DFT results

| Crystal | Symmetry | Theory | Remark | Energy of mixing from Ba3HfZr2O9 and Ba3HfTi2O9 in the P-3m1 structure [meV/atom] |
|---|---|---|---|---|
| Ba3HfZrTiO9 | P3m1 | LDA | doubtful: it includes the strain energy of another functional's geometry | 0.190 |